[r2SCAN+rVV10 shifted to the HSE06 gap] C9H10Br2O in P-1: photon energy at which the direct absorption coefficient reaches 1 μm⁻¹ = 4.10 eV, computed excess of the optical onset over the energy gap = 0.08 eV, photon energy at which the direct absorption coefficient reaches 10 μm⁻¹ = 4.31 eV, coefficient of direct absorption for 589 nm light = 0.00 per μm, ideal solar conversion efficiency of a 0.5 micron thick PV cell without phonon-assisted absorption = 0.0 %